Computed values

Calculations on V₄Fe₇RhSi₄ [P4̄3m] (with the lattice vectors of Mn₄Fe₇RhSi₄) with PBEsol+DMFT yield an electronic heat capacity coefficient γ of 96.50 mJ/(mol K²).